DFT results

Compound	Space group	System	Theory	Remark	Electron band mass [m0]
Li6H2ClF3	Cm	-	r2SCAN+D3(BJ)	-	0.71
KTaAs2	I-42d	-	DFT (PBEsol)	-	0.69
ZnInGaSe3Te	P1	+1.2% uniaxial strain along [100]	r2SCAN meta-GGA	-	0.16
HgScF5	Immm	-	r2SCAN+rVV10	-	0.71
Rb3Ce2AcS6	C2/m	-	r2SCAN+rVV10	-	5.70
Al2SbSe4	P4/nnc	-	r2SCAN+rVV10	-	1.40
BaBi2S4	Cmcm	-	r2SCAN meta-GGA	-	0.28
Ag2CoV2S6	C2/m	-	r2SCAN meta-GGA	-	7.30
Ag2CdSiS3Te	Cm	+2.4% biaxial strain in the (001) plane, other dimensions held	HLE17	-	0.23
CS2	Cmce	at 2 GPa	r2SCAN+D3(BJ)	doubtful	1.10
chalcopyrite CuGaTe2	I-42d	-	r2SCAN+rVV10	-	0.10
C13H14ClN5	P-1	-	r2SCAN+rVV10	-	13.00
C28H14O6	P21/c	at 2 GPa	MVS	-	2.19
SnSi2N4	P21/m	-	PBEsol+D3	-	0.41
RbIF	I4/mmm	-	TM	-	0.75
Na2CdBr4	Cmmm	-2.25% uniaxial strain along [001]	DFT-LDA	-	0.32
MgZr(SO4)3	R3c	-	r2SCAN meta-GGA	-	4.70
CdTiBr6	R-3	-	HSE06 hybrid DFT	-	0.93
Ga2SiO5	Pnma	-	DFT (PBEsol)	-	0.34
KSeO2Cl	P21/m	-	r2SCAN meta-GGA	-	0.59
CaAl2Te4	I422	-	AM05	-	0.29
MnF3	C2/c	-	r2SCAN+U	-	1.70
KRbSnCl6	P3m1	-	r2SCAN meta-GGA	-	0.65
Se3S5	P1	-	rev-vdW-DF2	-	0.28